r2SCAN gives IrAuSb4 (P21/c) a unit cell volume (Z = 2) of 281.9 Å³.
PET-MAD-S 1.6 (machine-learned potential) predicts that trigonal TaWMoN3 (P3m1) has a unit cell volume (6 atoms) of 62.07 Å³.
r2SCAN+D3(BJ) gives hexagonal Ti3MgN2 (P6_3/mmc) a volume of the conventional unit cell of 152.2 Å³ and a number of atoms in the cell of 12.
optPBE-vdW predicts that monoclinic Li2PbGeTe3Se (Cm) has a unit cell volume (Z = 2) of 482.6 Å³.
HSE06 predicts that cubic Li3VTe4 (P-43m) has a cell volume of 288.0 Å³, a number of atoms in the cell of 8 and a volume per atom of 36.00 Å³.
PBEsol predicts that TaNbC2 (P-3m1) has a volume of the conventional unit cell (4 atoms) of 46.30 Å³.
PBE gives orthorhombic Ba2TiSnO6 (Amm2) a cell volume of 283.7 Å³ and a number of formula units Z of 2.
r2SCAN gives hexagonal Y2ZnC (P6_3/mmc) a unit-cell volume (8 atoms) of 169.3 Å³ and a volume per atom of 21.16 Å³.